Ba2SnO2Se2 (I4/mmm) by r2SCAN meta-GGA → computed bandgap 0.49 eV
ordered SrScAgTe0.5Se2.5 (Cm) by HSE06 hybrid DFT → strong-absorption edge at α = 10 × 10⁴ cm⁻¹ 2.830 eV, reflectance R at λ = 589 nm 25.27 %, optical constant n at 589 nm 3.019, extinction coefficient κ (λ = 589 nm) 0.079, optical constant n at 193 nm 2.135, extinction coefficient κ (λ = 193 nm) 1.607